With r²SCAN, we obtain for Pt2AuSe6 [C2/m] a magnetic moment of 0.00 μB/formula unit.
With r²SCAN, we obtain for K2ThSe3 (potassium thorium selenide) [C2/m] a magnetic moment of 0.00 μB/formula unit.
With r²SCAN, we obtain for Laves phase Mg2Cu3Si a magnetic moment of 0.00 μB/formula unit.
Calculations on WRe4C3 (tungsten rhenium carbide) [P-6m2] with r²SCAN yield a magnetic moment of 0.00 μB/formula unit.